Calculated properties

When PbFeO(BO₃) (#62) is calculated with r²SCAN+U, the average phonon frequency of the Pb atoms is 87 cm-1, the average phonon frequency of the Fe atoms is 244 cm-1, the average phonon frequency of the B atoms is 878 cm-1 and the average phonon frequency of the O atoms is 470 cm-1.
We ran r²SCAN+U on Cr(SO4)F (C2/c) and found that its average phonon frequency of the Cr atoms is 321 cm-1, its average phonon frequency of the S atoms is 697 cm-1, its average phonon frequency of the O atoms is 533 cm-1 and its average phonon frequency of the F atoms is 331 cm-1.
We ran r²SCAN+rVV10 on GaTeS₃ (#14) and found that its average phonon frequency of the Ga atoms is 181 cm-1, its average phonon frequency of the Te atoms is 108 cm-1 and its average phonon frequency of the S atoms is 233 cm-1.